AgZnAl2 (R-3m) by r²SCAN => Ag 4d orbital occupancy per atom 9.8, occupied Ag 4d band center relative to the Fermi level -5.88 eV, Zn 3d orbital occupancy per atom 9.9, occupied Zn 3d band center relative to the Fermi level -7.91 eV, Al 3p orbital occupancy per atom 2.5, occupied Al 3p band center relative to the Fermi level -4.20 eV